- trigonal CsSrMn₂Cl₈ (P3̄, no. 147): r2SCAN+U+rVV10 strontium 4d density of states at the Fermi energy per eV per strontium atom 0.057, manganese 3d density of states at the Fermi energy per eV per manganese atom 1.30, chlorine 3p density of states at the Fermi energy per eV per chlorine atom 0.65
- trigonal RbBiHgF₆ (P312, no. 149): r2SCAN shifted to the HSE06 gap energy at which direct absorption first reaches 1 per micrometre 4.97 eV, calculated absorption edge offset above Eg 0.03 eV, energy at which direct absorption first reaches 10 per micrometre 4.97 eV, optical absorption coefficient for vertical transitions at a wavelength of 589 nm 0.00 per μm, ideal solar cell efficiency for a 0.5 μm thick absorber with direct absorption only 0.0 %
- tetragonal ZrNb₄Ir₅ (P4/mmm, no. 123): r2SCAN formation energy -0.61 eV per atom
- triclinic MgCdS₂ (P1, no. 1): r2SCAN hole effective mass at 5 degrees from the crystallographic a direction 0.49 mₑ, hole eff. mass (21° from [11̄1̄]) 4.3 mₑ, hole eff. mass (14° from [011̄]) 36 mₑ
- amorphous Si51Al49 oxynitride with 34% N: a learned potential mass density ρm 2.799 g/cc, number of atoms per unit volume 83.412 atoms/nm³, cation coordination number (average) 4.144
- diamond cubic elemental silicon (Fd3̄m, no. 227), N interstitial defect: HSE06 total spin moment for q = +1 0 μ_B, total spin moment for q = 0 1 μ_B, total spin moment for q = -1 0 μ_B
- orthorhombic SrCaPd₂O₆ (Amm2, no. 38), uniaxially strained by -1.6% along [010]: MACE-MPA-0 (machine-learned potential) strain energy 2.067 meV per atom, axial stress under uniaxial loading (tensile positive) -3.399 GPa
- cubic YV₂Al₂₀ (Fd3̄m, no. 227): r2SCAN electric field gradient (EFG) Vzz at yttrium nuclei 0.00 ×10²¹ V/m², electric field gradient (EFG) Vzz at vanadium nuclei -2.40 ×10²¹ V/m², electric field gradient asymmetry η at the vanadium nucleus 0.00, size of the V NMR quadrupolar coupling CQ 3.02 MHz, highest-frequency V NQR line 0.647 MHz
- monoclinic Sc₂Ti₃Ga₄ (P2₁/c, no. 14): r2SCAN (remark: metallic, and in good metals electrons carry most of the heat) B/G ratio 1.72, longitudinal wave speed cL 5.90 km s⁻¹, S-wave velocity VS 3.37 km s⁻¹, average speed of sound 3.75 km s⁻¹, θ_Debye 427 K, minimum phonon thermal conductivity 1.0 W/m-K
- Ba2In2Sn7 (C2/m), 119Sn Mössbauer spectrum: r2SCAN average Mössbauer isomer shift (IS) referenced to CaSnO₃ or SnO₂ 2.39 mm/s
- rhombohedral zirconium disulphide (R3̄m, no. 166), Ta incorporated on the Zr sublattice, at the chemical potential limit most favorable to the defect: r2SCAN+rVV10 with HSE06 band edges (remark: further charges may be stable) E_form (EF at midgap) 0.04 eV
- interface between WIr₃ and ZnSe(001): r2SCAN with HSE06 band edges (remark: this method failed its lab check) electron Schottky barrier 1.70 eV, hole Schottky barrier 0.59 eV
- Nb2V3Fe (R-3m), +3% biaxial strain in the (0001) plane, other dimensions held: PBEsol lowest optical-branch frequency at the BZ center (negative for an imaginary mode) 123.6 cm-1
- tetragonal Zr₃In (I4/mmm, no. 139), neutral Zr vacancy defect (site 2 of 2), 36-site supercell: r2SCAN DOS near EF (about ±0.4 eV) 0.930 states/eV per atom
- Ti3AlN (Pm-3m), (111) surface, ending in Ti3Al over N: r2SCAN work function φ 4.54 eV
- tetragonal YRuPdSi₂ (I4̄m2, no. 119): r2SCAN bulk elastic modulus 158 GPa
- B4 zinc monoxide, Cu incorporated on the Zn sublattice complexed with Li incorporated on the Zn sublattice: HSE06 (remark: shallow levels aren't counted) highest stable charge state q_max 0 e, lower limit of the stable charge-state range -1 e
- orthorhombic Sc₃Sb₂Te (Immm, no. 71): r2SCAN+rVV10 average partial charge on scandium by Bader partitioning 1.57 e, average partial charge on antimony by Bader partitioning -1.67 e, average partial charge on tellurium by Bader partitioning -1.38 e
- tetragonal Ga₂SbS₄ (I4/m, no. 87), As incorporated on the Sb sublattice, 1 in every 4 substituted: r2SCAN substitution energy 0.63 eV
- orthorhombic CsBe₂PH₂ (Cmcm, no. 63): r2SCAN average QTAIM atomic volume of Cs 39.3 Å³, average QTAIM atomic volume of Be 2.1 Å³, average QTAIM atomic volume of P 37.6 Å³, average QTAIM atomic volume of H 12.8 Å³
- tetragonal copper aluminum selenide (P4₂/m, no. 84): r2SCAN+rVV10 ΔE(VB1–VB2) 0.18 eV
- triclinic MnAl₂Se₃S (P1, no. 1): GW (G0W0 from r2SCAN) calculated bandgap energy 4.10 eV
- monoclinic Cu₃Au₈Al₂ (C2/m, no. 12): r2SCAN ε2 at 0.5 eV excluding the intraband (Drude) term 124, ε2 at 0.75 eV excluding the intraband (Drude) term 73, ε2 at 1 eV excluding the intraband (Drude) term 48, ε2 at 1.25 eV excluding the intraband (Drude) term 31, ε2 at 1.5 eV excluding the intraband (Drude) term 22, ε2 at 2 eV excluding the intraband (Drude) term 14
- EuAgTeF (P4/nmm): r2SCAN (remark: doubtful) hole eff. mass (directional harmonic avg.) 3.901 mₑ
- tetragonal ZnSnP₂(110)/half-Heusler DyNiSb(110): r2SCAN+rVV10 work of separation per unit area 1.68 J/m2, shortest film–substrate distance 2.24 Å, interface dipole potential 1.19 eV
- orthorhombic RuPt₂ (Immm, no. 71): r2SCAN unsigned on-site spin magnetic moment (Ru, w/ SOC) 0.97 μ_B, unsigned on-site spin magnetic moment (Pt, w/ SOC) 0.16 μ_B, net spin magnetic moment including spin–orbit interaction 1.28 μB per formula unit
- Ba2Pt4InSn3 (P-4m2): r2SCAN average partial charge on barium by Bader partitioning 1.32 e, average partial charge on platinum by Bader partitioning -1.19 e, average partial charge on indium by Bader partitioning 0.55 e, average partial charge on tin by Bader partitioning 0.52 e
- MnP-type iron monoarsenide, (101) face, As-terminated, with Fe₂As beneath: r2SCAN work function φ 4.92 eV
- tetragonal yttrium digermanate: r2SCAN maximum Pockels coefficient r_max 0.03 pm/V, maximum n³r 0.21 pm/V, maximum electro-optic figure of merit n³r/ε (ε along the field) 0.02 pm/V
- CsCr3F9 (P6/mmm): r2SCAN+U magnetic moment on the chromium atom 2.71 μ_B
- serrabrancaite (MnPO₄·H₂O), (001) face, terminated by half a plane of Mn, with O beneath, from the bulk band edges: r2SCAN+U surface IP 7.49 eV
- Sr3Fe2TiO9 (P-3m1): r2SCAN+U average partial charge on strontium by Bader partitioning 1.63 e, average partial charge on iron by Bader partitioning 1.97 e, average partial charge on titanium by Bader partitioning 2.35 e, average partial charge on oxygen by Bader partitioning -1.24 e